First-principles data

| Formula | Space group | Method | Occupation n_3d per Fe atom | Iron 3d band centre (filled states only, Fermi level at zero) [eV] |
|---|---|---|---|---|
| LaNb2Fe9 | R-3m | DFT-r2SCAN | 6.7 | -2.57 |